We ran r2SCAN+rVV10 and r2SCAN on RhTeCl (No. 12) and found that its frequency of the strongest IR mode is 146 1/cm, its IR intensity of the most intense mode is 161 km/mol, its total IR intensity is 402 km/mol and its highest infrared-active longitudinal optical mode frequency is 258 1/cm.
We ran r2SCAN meta-GGA on tungsten dinitride (No. 227) and found that its frequency of the strongest IR mode is 648 1/cm, its IR intensity of the most intense mode is 29085 km/mol, its total IR intensity is 29118 km/mol and its highest infrared-active longitudinal optical mode frequency is 1076 1/cm.
When Zn2TeSe (No. 160) is calculated with r2SCAN+rVV10 and r2SCAN, the frequency of the strongest IR mode is 184 1/cm, the IR intensity of the most intense mode is 268 km/mol, the total IR intensity is 631 km/mol and the highest infrared-active longitudinal optical mode frequency is 238 1/cm.
We ran r2SCAN meta-GGA on half-Heusler FeTaSb and found that its frequency of the strongest IR mode is 276 1/cm, its IR intensity of the most intense mode is 3101 km/mol, its total IR intensity is 3256 km/mol and its highest infrared-active longitudinal optical mode frequency is 360 1/cm.
When hexagonal BaAl2O4 (P63) is calculated with r2SCAN meta-GGA, the frequency of the strongest IR mode is 851 1/cm, the IR intensity of the most intense mode is 658 km/mol, the total IR intensity is 4281 km/mol and the highest infrared-active longitudinal optical mode frequency is 944 1/cm.
We ran r2SCAN meta-GGA on dibasic sodium phosphate (No. 14) and found that its frequency of the strongest IR mode is 2665 1/cm, its IR intensity of the most intense mode is 2358 km/mol, its total IR intensity is 6678 km/mol and its highest infrared-active longitudinal optical mode frequency is 2772 1/cm.
We ran r2SCAN meta-GGA on SnCaSr (No. 62) and found that its frequency of the strongest IR mode is 93 1/cm, its IR intensity of the most intense mode is 154 km/mol, its total IR intensity is 745 km/mol and its highest infrared-active longitudinal optical mode frequency is 192 1/cm.
When Sr3Se2S (P-3m1) is calculated with r2SCAN+rVV10 and r2SCAN, the frequency of the strongest IR mode is 183 1/cm, the IR intensity of the most intense mode is 544 km/mol, the total IR intensity is 1490 km/mol and the highest infrared-active longitudinal optical mode frequency is 265 1/cm.
We ran r2SCAN+rVV10 and HSE06 on MgMnSe2 (P-4m2) and found that its frequency of the strongest IR mode is 275 1/cm, its IR intensity of the most intense mode is 359 km/mol, its total IR intensity is 908 km/mol and its highest infrared-active longitudinal optical mode frequency is 340 1/cm.
When Na3In(PO4)2 (C2/m) is calculated with r2SCAN meta-GGA, the frequency of the strongest IR mode is 944 1/cm, the IR intensity of the most intense mode is 2029 km/mol, the total IR intensity is 7636 km/mol and the highest infrared-active longitudinal optical mode frequency is 1196 1/cm.
We ran r2SCAN+U and HSE06 on GaGeMoO6 (P42nm) and found that its frequency of the strongest IR mode is 409 1/cm, its IR intensity of the most intense mode is 3441 km/mol, its total IR intensity is 11594 km/mol and its highest infrared-active longitudinal optical mode frequency is 812 1/cm.
When ThNF (R-3m) is calculated with r2SCAN meta-GGA, the frequency of the strongest IR mode is 405 1/cm, the IR intensity of the most intense mode is 1808 km/mol, the total IR intensity is 3184 km/mol and the highest infrared-active longitudinal optical mode frequency is 629 1/cm.